AlC2Nb (P-6m2) / PBEsol+SOC / atomic volume 10.7 A^3/atom
tetragonal KN3 (I4/mcm) / r2SCAN+rVV10 / density 2.13 g/cm3 / cohesive energy Ec 4.07 eV atom⁻¹ [expt.: density = 2.04 g/cm³ (body-centred tetragonal)]
AuBaGdSe3 (Cmcm) / r2SCAN / density 7.39 g/cm3 / energy above the convex hull of competing phases 15 meV per atom / cohesive energy Ec 4.58 eV atom⁻¹
rhombohedral lanthanum cobalt manganite / r2SCAN+U fit to orders, mean field / Curie temperature TC in the mean-field approximation (energy-mapping method) 355 K